HfZrN2 in P-3m1 / SevenNet-0 (machine-learned potential) / lowest zone-center optical phonon frequency (negative if imaginary) 83.63 cm⁻¹
monoclinic ZrO2 in P21/c / r2SCAN / avg. Bader vol. (Zr) 10.0 Å^3 / avg. Bader vol. (O) 12.7 Å^3
BaY2O4 in Pnma, valence-band holes / HSE06 + spin-orbit coupling / Seebeck coefficient at 900 K and a carrier concentration of 1e+18 cm⁻³ 814 μV/K / Seebeck coefficient at 900 K and a carrier concentration of 1e+19 cm⁻³ 616 μV/K / Seebeck coefficient at 900 K and a carrier concentration of 1e+20 cm⁻³ 418 μV/K / Seebeck coefficient at 900 K and a carrier concentration of 1e+21 cm⁻³ 224 μV/K
Mg2NiIn in P63/mmc / r2SCAN / electric field gradient Vzz at Mg -0.69 ×10²¹ V/m² / Mg-site field-gradient asymmetry parameter 0.00 / magnitude of the Mg quadrupole coupling constant 3.33 MHz / highest nuclear quadrupole resonance frequency of magnesium 1.00 MHz / electric field gradient Vzz at Ni -0.46 ×10²¹ V/m² / Ni-site field-gradient asymmetry parameter 0.00
CdZn2STeSe in Cm / HSE06 / average distance from Te to its 4 nearest neighbors 2.657 angstrom / average distance from Se to its 4 nearest neighbors 2.517 angstrom
Ca8Mg5Fe2Si16O48 in C2 / r2SCAN+U / energy above the convex hull 23 meV per atom / D_calc 3.34 g cm⁻³
ZnN6 in C2, neutral N monovacancy (site 8 of 8), 42 atoms per supercell / r2SCAN+D3(BJ)-ATM / total spin magnetic moment of the cell 1 Bohr magnetons / largest on-site spin moment 0.195 Bohr magnetons
Ti4V2Si3C3 in C2/c / r2SCAN / electric field gradient Vzz at V 0.53 ×10²¹ V/m² / V-site field-gradient asymmetry parameter 0.18 / magnitude of the V quadrupole coupling constant 0.672 MHz / highest nuclear quadrupole resonance frequency of vanadium 0.143 MHz
Zn2Fe3VO8 in C2/m / r2SCAN+U / total magnetic moment per atom 0.00 μB per atom
NaSi2N3 in Cmc21 / r2SCAN / Bader partial charge averaged over Na sites 0.85 e / Bader partial charge averaged over Si sites 3.19 e / Bader partial charge averaged over N sites -2.41 e
K5GaSn2 in P21/m / r2SCAN / calculated bandgap energy 0.47 eV
BeHg4S3Te2 in R3m / SevenNet-l3i5 (machine-learned potential) / cell volume per atom 28.0 Å^3/atom